Calculated properties

| Crystal | Symmetry | System | Theory | Result |
|---|---|---|---|---|
| tetragonal Ta2W2Al | I4/mmm, No. 139 | keeping the Ta2W2Cu lattice | hybrid DFT (HSE06) | lowest optical phonon at the zone centre (negative if imaginary) 101.8 cm⁻¹ |
| orthorhombic BaSeI | Immm, No. 71 | - | DFT-PBEsol | lowest optical phonon at the zone centre (negative if imaginary) 37.08 cm⁻¹; mean electronic relative permittivity 4.363; mean lattice thermal conductivity at 300 K 1.363 W/(m K); mean lattice thermal conductivity at 300 K with a single isotope of each element 1.365 W/(m K); long-wavelength refractive index (mean over directions) 2.089 |
| orthorhombic RbAgNa2SeS | Imm2, No. 44 | - | DFT-PBEsol | lowest optical phonon at the zone centre (negative if imaginary) -74.64 cm⁻¹ |
| cubic ZrPtPdIn | F-43m, No. 216 | - | hybrid DFT (HSE06) | lowest optical phonon at the zone centre (negative if imaginary) 58.02 cm⁻¹ |